Simulation summary

At the SCAN+rVV10 level, Au2SnGeBr6 in R-3, #148 shows a calculated bandgap of 1.3 eV.

According to HSE06, GdPd2P2 in I4/mmm, #139 (lattice parameters set to GdNi2P2 values) has a calculated bandgap of 0.0 eV.

According to PBEsol, TaMnCoAl in F-43m (at 1.5 GPa) (remark: doubtful: the gap is so narrow that the bands may be crossed or inverted) has a calculated bandgap of 0.1 eV.

At the optB86b-vdW level, Be2PdCl6 in C2/m, #12 shows a calculated bandgap of 1.5 eV.

According to HSE06, Ru2Rh4Pd in R-3m, #166 has a calculated bandgap of 0.0 eV.

According to HSE06, BaNiPF in P4/nmm, #129 has a calculated bandgap of 0.0 eV.

At the HSE06 level, BiGa2S4 in P4/nnc, #126 shows a calculated bandgap of 3.3 eV.

At the HSE06 level, SrCoF6 in R-3, #148 shows a calculated bandgap of 3.7 eV.

According to HSE06, Ba3MgMo2O9 in C2, #5 has a calculated bandgap of 1.2 eV.

At the r²SCAN level, V2MoCr2 in R-3m, #166 shows a calculated bandgap of 0.0 eV.

According to PBEsol, SnGeO4 in Cmmm, #65 ((001) biaxial strain, ε = -1.5%) has a calculated bandgap of 1.1 eV.

According to HSE06, YAg2 in I4/mmm has a calculated bandgap of 0.0 eV.